First-principles data

Q: What does harmonic phonons (r2SCAN+U, with PBEsol+U's Born charges) give for Li2Ni2TiO5 (space group P-1)?
A: The lattice vibrational entropy at 298 K from r²SCAN+U harmonic phonons is 169 J/(mol K), the lowest vibrational frequency among modes that double the unit cell (r2SCAN with Hubbard U, negative for an unstable mode) is 79 cm^-1, the r2SCAN+U top-to-bottom frequency ratio of the first phonon gap (1 if gapless) is 1, the highest Γ-point phonon frequency without LO-TO splitting (r2SCAN+U) is 658 cm^-1, the imaginary soft-mode frequency from r2SCAN with a Hubbard U correction (most negative value, 0 if none) is 0 cm^-1 and the lowest optical phonon frequency at Γ from r2SCAN+U (negative if imaginary) is 153 cm^-1.